First-principles data

Calculations on ScTaS4 (P2/m) with vdW-DF yield a cell volume (6 atoms) of 138.2 Å³ and a volume per atom of 23.04 Å³. Calculations on PuRu2 (P63/mmc) with MACE-MPA-0 (machine-learned potential) yield a cell volume (Z = 4) of 212.4 Å³ and a volume per atom of 17.70 Å³.